Simulation summary

compound & symmetry & case & method & ρ_0λ along c [10⁻¹⁶ Ω m²] \\
\hline
TaGa2Al & I-4m2, #119 & - & DFT (r2SCAN) & 60.26 \\
SrRhNiGa2 & I-4m2, #119 & - & DFT (r2SCAN) & 13.50 \\
SrAgPtSi2 & I-4m2, #119 & - & DFT (r2SCAN) & 12.20 \\
SrMgCu2Si2 & P-3m1, #164 & in the SrMgPt2Si2 lattice & DFT (r2SCAN) & 18.77 \\
vanadium phosphide & P-6m2, #187 & - & DFT-PBEsol & 18.91 \\
VAuGa2 & P4/mmm, #123 & - & DFT-PBEsol & 21.56 \\